First-principles data

Calculations on a (100)-oriented surface of orthorhombic TiNiSi (terminated by Ti over Ti) with r2SCAN yield a work function of 3.55 eV. With r2SCAN, we obtain for the (010) surface of Sc5SbSe4 [Immm] a work function of 3.01 eV. With r2SCAN, we obtain for a (110)-oriented surface of MnFe₄SiB₂ [I4/mcm] (terminated by 2 Fe over Mn₂Si₂) a work function of 4.46 eV. Calculations on a (113̄)-oriented surface of BaPd₃Bi₂ [C2/m] with r2SCAN yield a work function of 3.81 eV. With r2SCAN+rVV10, we obtain for a (131)-oriented surface of α-elemental gallium a work function of 4.54 eV. Measurements on Ga (Cmce) find a work function of 4.25 eV. Calculations on a (101̄1)-oriented surface of SrGa₃(BO₃)₄ [R32] (terminated by O over O and B) with r2SCAN yield a work function of 6.54 eV. Calculations on the (11-21) surface of Ca6Sn2Ge [P-62m] (ending in 2 Sn over 2 Ca) with r2SCAN yield a work function of 3.79 eV. Calculations on a (100)-oriented surface of SrPtSn₃ [I4mm] with r2SCAN yield a work function of 3.90 eV. Calculations on a (301)-oriented surface of Al₈Si [I4/mmm] (terminated by Al₈Si over Al₈Si) with r2SCAN yield a work function of 4.15 eV. With r2SCAN+D3(BJ), we obtain for a (100)-oriented surface of ScAl₂Si [I4̄m2] (t_film = 9.7 Å) a work function of 3.89 eV. With r2SCAN, we obtain for a (112̄0)-oriented surface of FeCo₂Ni₄ [R3m] (t_film = 3.7 Å) a work function of 4.18 eV. Calculations on a (101̄0)-oriented surface of TiNiGa [P6̄2m] (t_film = 17.4 Å) with r2SCAN yield a work function of 4.24 eV. Calculations on a (100)-oriented surface of Ba₂Al₇Si [P4̄m2] (terminated by BaAl₄ over BaAl₃Si) with r2SCAN yield a work function of 3.44 eV. Calculations on the (11-20) surface of Ti2CAs [R-3m] (6.3 Å film) with HSE06 yield a work function of 4.11 eV. With r2SCAN, we obtain for a (010)-oriented surface of TmNiSi₂ [Cmcm] (terminated by Si over Tm) a work function of 4.97 eV. Calculations on the (001) surface of HfAu [P4/nmm] with r2SCAN yield a work function of 4.69 eV. Calculations on the (001) surface of HfTi4N4 [I4/m] with r2SCAN yield a work function of 2.80 eV. With r2SCAN, we obtain for a (0001)-oriented surface of Zr₅FeSb₃ [P6₃/mcm] (terminated by Zr₃Sb₃ over Zr₂Fe) a work function of 3.97 eV. Calculations on the (0001) surface of Cr3N2 [R-3c] (4.7 Å film) with r2SCAN yield a work function of 5.56 eV. Calculations on a (011)-oriented surface of VIr₂Al₈ [Immm] (terminated by a half-occupied layer of V over Al) with r2SCAN yield a work function of 3.52 eV. With r2SCAN+rVV10, we obtain for a (101̄0)-oriented surface of GaHf₃N₂ [P6₃/mmc] a work function of 3.39 eV. With r2SCAN, we obtain for the (150) surface of Y2InN [Cmcm] a work function of 3.06 eV. Calculations on a (111)-oriented surface of MgZr₃N [Pm3̄m] with r2SCAN yield a work function of 4.23 eV. With r2SCAN, we obtain for a slab cut parallel to the (100) plane of VGeSb (about 7 Å thick, orientation given in the ordered crystal's axes, with tantalum in place of the outermost vanadium) a work function of 4.33 eV. With r2SCAN, we obtain for a (121)-oriented surface of ErFeIr [Imma] a work function of 3.79 eV. Calculations on a (112̄0)-oriented surface of Ag₆SiF₁₂ [R3̄] (terminated by AgF over Ag) with r2SCAN yield a work function of 6.35 eV. Calculations on a (001)-oriented surface of Ni₅AsTe₂ [I4/mmm] (terminated by Te over 2 Ni) with r2SCAN+rVV10 yield a work function of 4.31 eV. Calculations on a (110)-oriented surface of Ag₃GeO₄ [P4̄3n] with r2SCAN yield a work function of 5.64 eV. Calculations on a (100)-oriented surface of ScNi₂P₂ [I4/mmm] (t_film = 7.4 Å) with vdW-DF-cx yield a work function of 4.38 eV. With r2SCAN, we obtain for a (0001)-oriented surface of Ti₂PbC [P6₃/mmc] a work function of 4.66 eV. With r2SCAN, we obtain for a (001)-oriented surface of TbZn₃ [Pnma] (terminated by Tb over Zn) a work function of 3.23 eV. Calculations on a (101̄0)-oriented surface of Re₃Fe₂Si₃ [P6₃/mcm] with r2SCAN yield a work function of 4.80 eV.